Q: What does HSE06, with r²SCAN's spin-orbit correction give for NbS2Cl2 (space group C2/m)?
A: The calculated photodiode band gap is 2.40 eV.